DFT results

Formula & Space group & Case & Functional & Remark & Result \\
\hline
Ta$_{2}$Co$_{2}$In & P4/mbm & - & r2SCAN & - & σ$_{abs}$/V for a small spherical nanoparticle in water at λ = 400–700 nm 9.3 μm²/μm³; σ$_{abs}$/V for a small spherical nanoparticle in water at λ = 700–1350 nm 3.5 μm²/μm³ \\
tetragonal dysprosium oxytelluride (103) on a cubic lead sulfide (110) substrate & - & - & r2SCAN+rVV10 with HSE06 band edges & 4f levels left out & valence band offset E$_{v}$(Dy$_{2}$O$_{2}$Te) − E$_{v}$(PbS) 0.138 eV; conduction band offset E$_{c}$(Dy$_{2}$O$_{2}$Te) − E$_{c}$(PbS) 1.36 eV \\
3R-MoSeS & - & $\mathrm{Se_{Mo}}$ center & r2SCAN+rVV10 with HSE06 band edges & - & no-phonon line energy for electron trapping by the defect in charge state 0 0.78 eV; relaxation energy E$_{rel}$ (electron capture, initial charge 0) 0.04 eV; peak emission energy E$_{em}$ for electron capture at charge 0 (if radiative) 0.74 eV; spectral width of the emission at T = 300 K (e⁻ capture, initial q = 0) 0.11 eV \\
Hf$_{3}$SiO & Cmcm & - & HSE06 & - & formation enthalpy -1.46 eV atom⁻¹ \\
SnB$_{2}$O$_{3}$F$_{2}$ & P31m & $\mathrm{V_{F}}$ center & DD-RSH-CAM & further charges may be stable & (1-/1+) charge transition level above the VBM 5.06 eV; (1-/1+) charge transition level below the CBM 2.12 eV \\
NbAl$_{2}$Mn$_{3}$ & P4/mmm & - & PBEsol & - & cell volume per atom 13.0 Å³/atom \\
Ge2SeS & Pmc21 & temperature: 900, bands: hse06, carriers: electrons, doping: 19 & strained cells' stresses (r2SCAN) & - & P-wave modulus (AMSET input) 46 GPa \\
AlSiCN & P3m1 & -0.8% uniaxial strain along [11-20] & PET-OMAD-S (machine-learned potential) & - & strain energy E$_{s}$ 0.878 meV per atom; uniaxial tensile stress (negative in compression) -3.187 GPa \\
FrGdW2O8 & C2/c & - & r2SCAN+U & - & m$_{e}$* 3.40 m_e \\
Tl$_{2}$SnSeTe & P2$_{1}$/m & on the lattice of K2SnSeTe & r2SCAN & doubtful & optical absorption threshold at 10 per micron 1.342 eV; reflectance R at λ = 589 nm 38.78 % \\
NiAs-type ScTe & - & - & r2SCAN & - & ħω_p 3.1 eV; Fermi velocity v$_{F}$ (rms) 0.38 ×10⁶ m/s; total DOS at the Fermi level (both spins) 0.67 per eV per atom; total e–ph coupling constant 0.34; electron–phonon transport coupling constant λ$_{tr}$ 0.38; median phonon energy weighted by α_tr²F(ω)/ω 15 meV \\
Sr$_{3}$As$_{2}$ & Pnma & p-type carriers & HSE06 with spin–orbit coupling & - & maximum PF/τ at 300 K 4.6 ×10¹⁰ W/(m K² s); maximum PF/τ at 600 K 12 ×10¹⁰ W/(m K² s); maximum PF/τ at 900 K 17 ×10¹⁰ W/(m K² s) \\